| crystal | symmetry | functional | Zr 4d partial density of states at the Fermi level per eV per Zr atom | Ta 5d partial density of states at the Fermi level per eV per Ta atom | Mo 4d partial density of states at the Fermi level per eV per Mo atom |
|---|---|---|---|---|---|
| orthorhombic ZrTa5Mo6 | Immm, #71 | DFT (r2SCAN) | 0.67 | 0.46 | 0.86 |